DFT results

Formula	Space group	System	Method	Remark	Result
Ba₂Pt₆GeSb	R3̄m	-	r²SCAN	-	C_abs/V of a small sphere in water (400–700 nm) 17 μm²/μm³; C_abs/V of a small sphere in water (700–1350 nm) 6.8 μm²/μm³
Ag₄ClF₃	Pmmn	-	r2SCAN shifted to the HSE06 gap	-	calculated onset–gap separation (E_onset − E_gap) 2.05 eV; threshold energy for direct absorption of 10 per micrometer 3.95 eV; direct-transition absorption coefficient α(589 nm) 0.00 per μm; limiting efficiency of a 0.5-micrometre-thick solar cell based on the direct absorption spectrum 1.0 %
RuPt	P4/mmm	-	r²SCAN	-	min. optical phonon freq. at Γ (imag. as negative) 157.0 1/cm
Ti4CrCN4	I4mm	-	r²SCAN	-	magnetization M 0.25 μ_B/atom
CaPt₃O₆	Cmmm	p-type transport	HSE06 + spin-orbit coupling	-	maximum power factor per unit relaxation time (PF/τ) at 300 K 39 ×10¹⁰ W/(m K² s); maximum power factor per unit relaxation time (PF/τ) at 600 K 54 ×10¹⁰ W/(m K² s); maximum power factor per unit relaxation time (PF/τ) at 900 K 64 ×10¹⁰ W/(m K² s)
Zn₃BeS₄	R3m	interstitial aluminum atom (Alᵢ)	the study of a defect (r2SCAN, against HSE06's band edges)	-	defect formation energy at mid-gap under the most favorable growth conditions 3.42 eV; interstitial formation energy at mid-gap (elemental reference) 3.13 eV
Zr₃BiTe	P2₁/m	-	r2SCAN+rVV10	-	partial DOS of Zr 4d states at EF per eV and Zr atom 0.82; partial DOS of Bi 6s states at EF per eV and Bi atom 0.014; partial DOS of Bi 6p states at EF per eV and Bi atom 0.12; partial DOS of Te 5s states at EF per eV and Te atom 0.008; partial DOS of Te 5p states at EF per eV and Te atom 0.082
Ir₃CuAl₄	P4/mmm	-	WC	-	N(E) within ~0.4 eV of EF 0.223 states/eV per atom
amorphous Mg₁₄.₂₉Al₂₈.₅₇O₅₇.₁₄	-	interstitial carbon atom (Cᵢ), mean over sites	HSE	this method missed its lab check; a learned potential made the glass; often inside a band	vertical (Franck–Condon) 0 → -1 transition level above the VBM 5.32 eV; vertical trap depth below the conduction band edge for q = 0 → -1 -0.14 eV; vertical (Franck–Condon) -1 → -2 transition level above the VBM 6.21 eV; vertical trap depth below the conduction band edge for q = -1 → -2 -1.04 eV
Ti₂FeNi	P4/mmm	-	r²SCAN	-	real part of the dielectric constant at a wavelength of 633 nm 3.9; imaginary relative permittivity (2nk) at 633 nm 20
Pt (001)/K-ended KMgF₃ (001) (cubic perovskite type) interface	-	-	r2SCAN+rVV10 with HSE06 band edges	-	Schottky barrier Φn 6.14 eV
HfRuC	P-62m	-	r²SCAN	-	imaginary dielectric function ε2 (interband only) at 3 eV 20; imaginary dielectric function ε2 (interband only) at 5 eV 15